{"formula": "VFe2P2", "sg": "Pbcm, no. 57", "xc": "GGA-PBE", "unit cell volume [Å³]": 226.8, "number of formula units Z": 4}
{"formula": "Cs2K2CdAsP", "sg": "R3m, no. 160", "xc": "GGA-PBEsol", "unit cell volume (hexagonal axes, 21 atoms) [Å³]": 855.9, "volume per atom [Å³]": 40.76}
{"formula": "Fr2Li11Bi3Te2", "sg": "R3m", "xc": "r2SCAN+D4", "unit cell volume (hexagonal axes) [Å³]": 1504, "number of atoms in the cell": 54}
{"formula": "SrHgAsI", "sg": "R-3m, no. 166", "xc": "rVV10", "unit cell volume (hexagonal axes, 24 atoms) [Å³]": 807.0}
{"formula": "Mg3BeS4", "sg": "I-42m, no. 121", "xc": "r²SCAN", "unit cell volume [Å³]": 325.8, "number of atoms in the cell": 16}
{"formula": "lithium europium tetraphosphate (LiEuP4O12)", "sg": "C2/c, no. 15", "xc": "r²SCAN", "unit cell volume [Å³]": 903.6, "number of formula units Z": 4}
{"formula": "Ta4V3", "sg": "P6/mmm, no. 191", "xc": "HSE", "unit cell volume [Å³]": 112.7, "number of formula units Z": 1}
{"formula": "In3AlP2As2", "sg": "Pm, no. 6", "xc": "GGA-PBE", "unit cell volume [Å³]": 211.0, "number of formula units Z": 1}
{"formula": "LaRuSiO5", "sg": "P21/c, no. 14", "xc": "r²SCAN", "unit cell volume (32 atoms) [Å³]": 409.0}
{"formula": "YBiO3", "sg": "R3c, no. 161", "xc": "HSE", "unit cell volume (hexagonal axes, Z = 6) [Å³]": 490.5}
{"formula": "W3MoSi8", "sg": "Cmmm, no. 65", "xc": "GGA-PBE", "unit cell volume [Å³]": 327.7, "number of formula units Z": 2}
{"formula": "NbTe2Br2", "sg": "P-1, no. 2", "xc": "rVV10", "unit cell volume (10 atoms) [Å³]": 300.5, "volume per atom [Å³]": 30.05}
{"formula": "AlB2-type niobium diboride", "sg": "P6/mmm, no. 191", "xc": "vdW-DF3-opt2", "unit cell volume (3 atoms) [Å³]": 27.61, "volume per atom [Å³]": 9.204}
{"formula": "Ca2WAl", "sg": "Pmma, no. 51", "xc": "r²SCAN", "unit cell volume (80 atoms) [Å³]": 2352, "volume per atom [Å³]": 29.40}
{"formula": "purple plague (AuAl2)", "xc": "GGA-PBEsol", "unit cell volume (12 atoms) [Å³]": 216.2}
{"formula": "cadmium orthogermanate (Cd2GeO4)", "sg": "I-42m, no. 121", "xc": "AM05", "unit cell volume [Å³]": 228.0, "number of atoms in the cell": 14, "volume per atom [Å³]": 16.28}
{"formula": "Co2NiMgN", "sg": "P4/mmm, no. 123", "xc": "HSE", "remark": "doubtful: the cell isn't fully relaxed", "unit cell volume [Å³]": 55.12, "number of atoms in the cell": 5}
{"formula": "ScIn2GaO6", "sg": "R3, no. 146", "xc": "GGA-PBE", "unit cell volume (hexagonal axes) [Å³]": 364.0, "number of formula units Z": 3}
{"formula": "Li2TiVO4", "sg": "I-4m2, no. 119", "xc": "r²SCAN", "unit cell volume (16 atoms) [Å³]": 137.1, "volume per atom [Å³]": 8.570}
{"formula": "Na2AgPS4", "sg": "I-4, no. 82", "xc": "PET-MAD-S 1.6 (machine-learned potential)", "unit cell volume [Å³]": 353.6, "number of formula units Z": 2}
{"formula": "sodium manganese trichloride (NaMnCl3)", "sg": "R-3, no. 148", "xc": "r²SCAN", "unit cell volume (hexagonal axes, 30 atoms) [Å³]": 696.1}
{"formula": "ordered Sn0.5Ge0.5O", "sg": "C2, no. 5", "xc": "vdW-DF3-opt2", "unit cell volume [Å³]": 291.7, "number of atoms in the cell": 16}
{"formula": "Mg2SnZn3S3Se3", "sg": "P31m, no. 157", "xc": "GGA-PBE", "unit cell volume [Å³]": 296.7, "number of formula units Z": 1, "volume per atom [Å³]": 24.73}
{"formula": "calcium thioaluminate (CaAl2S4)", "sg": "Cccm, no. 66", "xc": "LDA", "unit cell volume (Z = 4) [Å³]": 576.4, "volume per atom [Å³]": 20.59}
{"formula": "gallium(II) sulfide (GaS)", "sg": "R3m, no. 160", "xc": "PBEsol+D3(BJ)", "unit cell volume (hexagonal axes, 12 atoms) [Å³]": 242.1, "volume per atom [Å³]": 20.18}
{"formula": "HfNb3Si4", "sg": "Pm, no. 6", "xc": "LDA", "unit cell volume [Å³]": 122.0, "number of formula units Z": 1}
{"formula": "Cs2Te", "sg": "Fm-3m", "xc": "PET-OMat-S (machine-learned potential)", "unit cell volume (12 atoms) [Å³]": 732.2, "volume per atom [Å³]": 61.01}
{"formula": "manganese disulfide (MnS2)", "sg": "Fmm2, no. 42", "xc": "r2SCAN+D3(BJ)", "unit cell volume (12 atoms) [Å³]": 219.3, "volume per atom [Å³]": 18.28}
{"formula": "CaRh3SnGe", "sg": "P-6m2, no. 187", "xc": "rev-vdW-DF2", "unit cell volume (Z = 1) [Å³]": 111.3}
{"formula": "Sr2MnWO6", "sg": "P21/c, no. 14", "xc": "r²SCAN", "remark": "not the ground state", "unit cell volume (20 atoms) [Å³]": 257.4}
{"formula": "Ca3Cu2Ge4", "sg": "C2/m, no. 12", "xc": "r²SCAN", "unit cell volume [Å³]": 382.7, "number of formula units Z": 2}
{"formula": "MoRh6Ga", "sg": "P4/mmm, no. 123", "xc": "OFR2", "unit cell volume [Å³]": 109.9, "number of atoms in the cell": 8}